Simulation summary

Task: estimate the r2SCAN meta-GGA result for AgCaGe₂O₆ in No. 15 (remark: has imaginary modes).
Answer: most negative phonon frequency -46 cm^-1, high-frequency edge of the phonon DOS 868 cm^-1 and highest zone-centre LO frequency 868 cm^-1

Task: estimate the r2SCAN+U result for 1:2 ordered perovskite NiO₉Sr₃Ta₂ (remark: has imaginary modes).
Answer: most negative phonon frequency -131 cm^-1 and high-frequency edge of the phonon DOS 886 cm^-1

Task: estimate the r2SCAN meta-GGA result for CuK₂O₇P₂ in No. 113 (remark: has imaginary modes).
Answer: most negative phonon frequency -23 cm^-1, high-frequency edge of the phonon DOS 1240 cm^-1 and highest zone-centre LO frequency 1240 cm^-1

Q: What does r2SCAN+U give for NiO₁₂P₃Ti₂ in No. 167 (remark: has imaginary modes)?
A: The most negative phonon frequency is -253 cm^-1.

Task: estimate the r2SCAN+U result for ZnCoF5 in C2/c (remark: has imaginary modes).
Answer: most negative phonon frequency -45 cm^-1, high-frequency edge of the phonon DOS 679 cm^-1 and highest zone-centre LO frequency 679 cm^-1

Q: What does r2SCAN meta-GGA give for CaO₃Ti in No. 63 (remark: has imaginary modes)?
A: The most negative phonon frequency is -118 cm^-1 and the high-frequency edge of the phonon DOS is 834 cm^-1.

Task: estimate the r2SCAN meta-GGA result for BiMgO₄Zn in No. 74 (remark: has imaginary modes).
Answer: most negative phonon frequency -265 cm^-1

Q: What does r2SCAN meta-GGA give for La₃O₁₄YZr₄ in No. 166 (remark: has imaginary modes)?
A: The most negative phonon frequency is -80 cm^-1 and the high-frequency edge of the phonon DOS is 759 cm^-1.